First-principles data

According to r2SCAN+U, NiO4Sb [I4_1md, no. 109] has a plasmonic FOM (−Re ε/Im ε) at 633 nm of 0.17, an absorptance averaged over the solar spectrum in the opaque limit of 69 %, a VLT (10 nm film) of 79 %, a width of the hyperbolic region of 0.00 eV and an average interband contribution to Im(ε) in the 800–2500 nm range of 11.